Compound & Symmetry & Case & Method & Onset of strong absorption (10 per μm) [eV] & Reflectance at 589 nm [%] & Refractive index at 589 nm & Extinction coefficient at 589 nm & Refractive index at 193 nm & Extinction coefficient at 193 nm \\
\hline
orthorhombic InAl$_3$As$_3$P & Amm2 & +4.5% [100]/[001] shear strain & DFT-PBEsol & 2.309 & 35.66 & 3.940 & 0.303 & 1.111 & 2.559 \\
rhombohedral Mg$_8$N$_4$HF$_3$ & R$\bar{3}$m & - & DFT-r2SCAN & 4.090 & 11.48 & 2.025 & 0.000 & 2.040 & 0.680 \\
monoclinic B$_8$C$_4$Se$_3$S & C2 & - & DFT-r2SCAN & 4.245 & 24.59 & 2.967 & 0.004 & 3.871 & 2.458 \\